Within r2SCAN meta-GGA, ScNbSnC (P-3m1, No. 164) is found to have a volume of 16.9 Å^3/atom.